Calculated properties

1. Hf1 Mg4 Pt15 (P4/mmm): DFT-r2SCAN energy above hull 4 meV/atom, cohesive energy 5.66 eV/atom, states at Fermi level 0.81 per eV per atom, unenhanced Sommerfeld coefficient 38.4 mJ/(mol K²), density 17.34 g/cm³, formation energy with spin-orbit coupling -0.709 eV/atom